Computed values

| Crystal | Symmetry | Functional | Result |
|---|---|---|---|
| ScCl | R-3m | r²SCAN+rVV10 | wavelength (dip in reflectance) 450 nm; reflectance (dip in reflectance) 25 % |
| Lu2CaO4 | Cmcm | r²SCAN | electron Frohlich coupling 2.75; electron polaron binding 175 meV; electron polaron mass 1.3 m_e; hole Frohlich coupling 4.66; hole polaron binding 323 meV; mean longitudinal polar phonon 62 meV |
| Al2BAs3 | P3m1 | LDA | volume 19 Å³/atom |
| Zn2WTi5 | I4/mmm | PET-OMAD-S (machine-learned potential) | lowest optical phonon at the zone centre (negative if imaginary) 88.66 cm⁻¹ |